r²SCAN run on cubic Mn3S4 (#227) finished: plasma frequency = 1.93 eV, r.m.s. Fermi speed = 2.34 ×10⁵ m/s, λ × ρ0 = 33.6 ×10⁻¹⁶ Ω m², transport spin polarisation = 100 %
r²SCAN run on monoclinic BaPdIn (#12) finished: plasma frequency = 3.39 eV, r.m.s. Fermi speed = 4.83 ×10⁵ m/s, λ × ρ0 = 22.5 ×10⁻¹⁶ Ω m², minimum plasma frequency = 1.94 eV, maximum plasma energy ħω_p = 4.62 eV, ρλ along the most favorable axis = 13.1 ×10⁻¹⁶ Ω m²